Calculated properties

Q: What does r2SCAN (Freysoldt) give for defect complex of a threefold-coordinated vacancy and an adjacent aluminum impurity in HfO2 at Δμ(O) = −2.1 eV?
A: The trap depth Et for the first electron is 1.10 eV, the relaxation energy for the first trapped electron is 1.06 eV, the optical trap depth of the first electron is 2.16 eV and the binding energy E_bind is 1.21 eV.